Task: estimate the HSE06 with spin-orbit coupling where it matters, averaged at 300 K, over all directions result for LaCuOTe in P4/nmm, tetragonal.
Answer: mean hole mass in HSE06 0.48 mₑ